DFT results

With r²SCAN, we obtain for Ni5Rh4 in I4/mmm a resistivity–mean free path product along the worst axis of 10.1 ×10⁻¹⁶ Ω m² and a charge-current spin polarization Pj of 53 %.
With r²SCAN, we obtain for Ca2Pt7AlSi3 in I-4m2 a DOS at the Fermi level of 0.22 per eV per atom.
With r2SCAN+rVV10, we obtain for Y6P2Te3S in C2/m a stiffness coefficient c11 of 179 GPa, a stiffness coefficient c12 of 24.4 GPa, a stiffness coefficient c13 of 35.4 GPa, a stiffness coefficient c22 of 145 GPa, a stiffness coefficient c23 of 67.6 GPa and a stiffness coefficient c33 of 135 GPa.
Calculations on Ba2Al2Ge3 in C2/m with r²SCAN yield a number of electrons in occupied 4p states per Ge atom of 3.5 and a Ge 4p-band center vs. EF (occupied states) of -1.96 eV.
Calculations on Pt substituting for Zn in ZnO in F-43m (1 in 16) with GGA-PBEsol yield a maximum local spin moment of 1.206 μ_B.
With r²SCAN, we obtain for VWMo2 in Fm-3m an electron–phonon coupling constant λ of 0.23, a share of the total EPC constant due to the three lowest-frequency phonon branches of 26 %, a superconducting transition temperature of 0.00 K, an anisotropic superconducting transition temperature of 0.00 K, a renormalized Sommerfeld coefficient γ0(1 + λep) of 5.2 mJ/(K² mol of formula units) and a D(EF) including both spins of 0.45 per eV per atom.
Calculations on the cobalt/6H-SiC(000-1) interface with r2SCAN with HSE06 band edges (remark: this method failed its lab check) yield an Ec − EF at the interface of 1.12 eV and an EF − Ev at the interface of 1.79 eV. Experiment gives Co on SiC (6H) a Schottky barrier for electrons of 1.39 eV (300 K, n-type, linear fit in T, C-V).
Calculations on Ba2Pd3CuSb4 in P-4m2 with r²SCAN yield a R at λ = 450 nm of 34 %, a R at λ = 550 nm of 30 %, a R at λ = 633 nm of 49 % and a R at λ = 650 nm of 50 %.
Calculations on PdPtAgAl in I4/mmm with N12 yield a density of states within about 0.2 eV of the Fermi energy of 0.280 states/eV per atom.
Calculations on ZnGaAl3 in P21/m with r²SCAN yield a zinc electric field gradient (Vzz) of -2.21 ×10²¹ V/m², an asymmetry parameter of the electric field gradient at Zn of 0.16, a magnitude of e²qQ/h at the Zn site of 6.52 MHz, a highest NQR transition frequency for Zn of 1.95 MHz, a gallium electric field gradient (Vzz) of -2.05 ×10²¹ V/m² and an asymmetry parameter of the electric field gradient at Ga of 0.13.
With r2SCANh, we obtain for Li6Mg6GaAlP8 in I-4m2 a volume per atom of 18 Å^3/atom.
Calculations on the (102) surface of NaLaTiO4 in P4/nmm (ending in Na over O, from the bulk band edges) with HSE yield a surface ionization energy of 6.1 eV.